DFT results

Crystal	Symmetry	System	Method	Remark	Result
Ca2Mg17	R-3m	-	r2SCAN meta-GGA	-	worst-axis ρ0λ 18.5 ×10⁻¹⁶ Ω m²
EuTiO3Cl	C2/m	-	r2SCAN meta-GGA	-	average Bader volume per Eu atom 15.7 Å³; average Bader volume per Ti atom 7.0 Å³; average Bader volume per O atom 13.8 Å³; average Bader volume per Cl atom 28.1 Å³
Sr3CdO4	Cmmm	-	r2SCAN meta-GGA	-	EFG Vzz (Cd) -1.39 ×10²¹ V/m²; Cd quadrupolar asymmetry parameter ηQ 0.02
LiCu3HfS4	P-43m	-	r2SCAN meta-GGA	-	heat of formation -0.94 eV/atom
C16H16N2OS	P-1	-	HSE06 hybrid DFT	-	theoretical Eg 3.28 eV
CB4Cl6O	R3m	[0001]–[11-20] shear strain: +1.5%	PBEsol+D3(BJ)	doubtful: the result may have an error that comes from the set-up or the analysis	effective mass of electrons 2.83 m_0
hexagonal Y2O2S	P-3m1	Cl on O's site	HSE06 hybrid DFT	-	donor level (0/+) above Ev 3.70 eV; donor level (0/+) below Ec 0.44 eV; acceptor level (−/0) above Ev 4.00 eV; acceptor level (−/0) below Ec 0.15 eV
C2H6NO4RbS2	P21/c	-	r2SCAN+rVV10	-	hole effective mass along a 9.0 m_0
MgPtAsO6	P-31c	-	r2SCAN meta-GGA	metallic, and in good metals electrons carry most of the heat	K/G 1.89; longitudinal elastic wave velocity (vl) 6.05 km/s; shear wave velocity 3.37 km/s; average speed of sound 3.75 km/s; characteristic Debye temperature Θ 511 K; glass limit of κ_lat 1.5 W/m-K
Ti6SiGe5	C2	-	r2SCAN meta-GGA	-	crystal density 5.951 g/cm^3; average nearest-neighbor distance 2.541 Å; lattice constant a 8.171 Å; b 9.554 Å; cell parameter along the c axis 5.141 Å; conventional unit cell angle β 109.4 degrees
Tl4Y3NpS8	R-3m	-	r2SCAN+rVV10	-	electron density-of-states effective mass 1.1 m_0; Nc at 300 K 2.9e+19 cm^-3; energy separation to the next conduction band of the same spin 0.09 eV; effective hole mass 2.0 m_0; hole DOS effective mass 4.5 m_0; NV (300 K) 2.4e+20 cm^-3
ZrPdAuAl	P63mc	-	r2SCAN meta-GGA	-	incompressibility 156 GPa
ordered Sc0.5Al0.5N	Amm2	-	r2SCAN meta-GGA	-	volume per atom 10.0 Å3/atom
BaCaCdPAs	Cmc21	(110) face, film thickness 12.7 Å	vdW-DF	-	surface electron affinity χ 1.61 eV
Ba2AgAs	R3m	-	GGA-PBEsol	-	elastic modulus C13 14.86 GPa; elastic modulus C33 33.51 GPa; elastic modulus C44 13.56 GPa; ν (Hill average) 0.290; polycrystalline longitudinal sound velocity 2.743 km/s; transverse elastic wave velocity in the polycrystal 1.491 km/s
P63/mmc Ru(10-10)/P63/mmc Os(10-10), fit 2	-	-	r2SCAN+rVV10	-	work of interfacial separation 7.77 J/m^2; shortest distance across the interface 2.66 Å; contact potential difference V_CPD -0.388 eV